DFT results

| crystal | symmetry | method | remark | result |
|---|---|---|---|---|
| TiAlTlSiO$_{6}$ | I4$_{1}$/a | r²SCAN+U | - | magnetic moment 0.00 μB/formula unit |
| Ti3Co2Cu | P4/mmm | r²SCAN | - | magnetic moment 1.00 μB/formula unit |
| Pt$_{2}$GeO$_{6}$ | Pnnm | r²SCAN | - | total magnetic moment 0.00 μB per formula unit |
| L12 Pt$_{3}$Cr | - | HSE06 | - | magnetic moment 3.11 μB per formula unit |
| Fe$_{2}$CoO$_{4}$ | Imma | PBEsol | - | total magnetic moment 2.99 μB/formula unit |
| VNaP2S6 | P2/c | r²SCAN | - | total spin moment 0.00 μB/formula unit |
| MnGdCl | P6$_{3}$/mmc | PBE | - | net moment 6.88 μB/formula unit |
| K4Na14Ba9O18 | P4mm | r²SCAN+rVV10 | - | magnetic moment 0.00 μB/formula unit |
| Rb6TiF12 | R-3 | r²SCAN | - | total magnetic moment 2.00 μB per formula unit |
| Sc(SCN)S | Pmmn | r²SCAN+rVV10 | - | total spin moment per formula unit 0.00 μB |
| MgCl$_{2}$ | Pnma | r²SCAN+rVV10 | - | total spin moment per formula unit 0.00 μB |
| Mg$_{4}$Gd | R-3m | PBE | - | magnetic moment 0.00 μB per formula unit |
| IrAc | Cmcm | PBE | - | net magnetic moment 0.00 μB per formula unit |
| NH$_{4}$CrCl$_{3}$ | Cc | r²SCAN+rVV10 | - | total magnetic moment per formula unit 0.00 μB |
| ZrSc$_{4}$N$_{4}$ | C2/m | r²SCAN | - | magnetic moment 0.00 μB/formula unit |
| OsSiAsP | Pnma | r²SCAN | - | magnetic moment 0.00 μB per formula unit |
| AuNaTe | Cmcm | r²SCAN | - | net magnetic moment 0.00 μB per formula unit |
| Fe$_{4}$HfSc | R-3m | r²SCAN | - | total magnetic moment 7.06 μB/formula unit |
| Mg$_{16}$BiAs$_{7}$N$_{24}$ | Pm | r²SCANh | - | net moment per formula unit 0.00 μB |
| Sb4Te3S3 | R3m | r²SCAN+D4 | - | total magnetic moment 0.00 μB/formula unit |
| V$_{6}$Fe$_{5}$MgO$_{24}$ | P1 | r²SCAN+U | the magnetic order is undecided | total spin moment 4.00 μB per formula unit |
| W$_{3}$Fe$_{5}$B$_{8}$ | C2 | OFR2 | another spin order may be lower | total magnetization 9.16 μB per formula unit |
| TlKTe$_{2}$ | I4/mcm | r²SCAN+rVV10 | - | net magnetic moment per f.u. 0.00 μ_B |
| CoNiNd$_{2}$O$_{6}$ | P2$_{1}$/c | r²SCAN | 4f moments left out | magnetic moment 3.0 μB/formula unit |